Computed values

Within r2SCAN, Tb4Sb3 (space group I-43d) is found to have a density of 8.50 g/cm³, an energy above competing phases of 38 meV/atom and a states at Fermi level of 0.98 per eV per atom.
Within LDA, GaAl7 (space group R-3m) is found to have a volume of 16 Å³ per atom.
ZrCo2Ge2 (space group I4/mmm) was studied in r2SCAN, where its density equals 8.19 g/cm³, its energy above competing phases equals 47 meV/atom and its cohesive energy equals 4.99 eV/atom.
Mg3B2N4 (space group P-3m1) was studied in r2SCAN, where its density equals 2.34 g/cm³ and its cohesive energy equals 5.00 eV/atom.
β1-Cu3Al was studied in PBEsol, where its lattice constant a equals 5.767 Å, its density equals 7.536 g/cm³ and its mean distance to the nearest neighbour equals 2.497 Å. Measurements on it find a = 5.84 Å (DO_3).
Within r2SCAN, lutetium chloride (space group Cmcm) is found to have an electronic permittivity of 3.60.
Within PBEsol, Ti2AlB6 (space group R-3m) is found to have a density of states within about 0.4 eV of the Fermi level of 0.177 states/eV per atom, a shear modulus (Hill average) of 219.6 GPa, a Young's modulus (Hill average) of 505.6 GPa, a highest zone-centre vibration of the computed cell of 952.8 cm⁻¹, an energy of mixing from TiB2 and AlB2 in the P6/mmm structure of 27.84 meV/atom and a Poisson's ratio (Hill average) of 0.151.
Within r2SCAN, CeNi3Cu2 (space group P6/mmm) is found to have a largest atomic moment of 0.70 μB, a magnetisation of 0.00 T, a size of the spin polarisation at Fermi level of 0.0 % and a lead of parallel spins over the best other order of -26 meV per magnetic atom.
Within r2SCAN, AlB2-type niobium diboride (space group P6/mmm) (-1% biaxial strain in the (11-20) plane) (remark: without LO-TO splitting) is found to have a highest zone-center phonon frequency of 824 cm⁻¹.
Within r²SCAN+rVV10, SrThBr6 (space group R-3) is found to have a formation energy of -2.1 eV per atom.
ordered Ga0.75Al0.25As (space group R3m) (+1.5% uniaxial strain along [1-100]) was studied in GFN1-xTB (tight binding), where its energy relative to the unstrained cell equals 1.258 meV/atom and its uniaxial stress, positive in tension equals 1.161 GPa.
As2SeS2 (space group Cmc21) was studied in r²SCAN+rVV10, where its formation energy equals -0.1 eV per atom.
LiMnTe2 (space group P3m1) was studied in r2SCAN (remark: the magnetic order is undecided), where its largest atomic moment equals 4.20 μB, its magnetisation equals 0.39 T, its size of the spin polarisation at Fermi level equals 48 % and its lead of parallel spins over the best other order equals 0.8 meV per magnetic atom.
Within PBEsol, ordered Si0.5Sn0.5 (space group P63mc) (+0.75% biaxial strain in the (0001) plane) is found to have a lowest optical phonon at the zone centre (negative if imaginary) of 46.19 cm⁻¹.
Within r²SCAN with spin-orbit coupling, by independent particles and with the shift to HSE06's gap, at long wavelengths, RaTeI (space group P4bm) (gap: HSE06, wavelength: 589, thickness: 500) is found to have a long-wave refractive index by independent particles with spin-orbit coupling of 2.75 and a long-wave birefringence by independent particles with spin-orbit coupling of 0.749.
Within PBEsol, NaPCO (space group R3m) is found to have a lowest optical phonon at the zone centre (negative if imaginary) of 47.24 cm⁻¹, a mean electronic relative permittivity of 2.997, a long-wavelength refractive index (mean over directions) of 1.731 and a birefringence (extraordinary less ordinary index) of 0.340.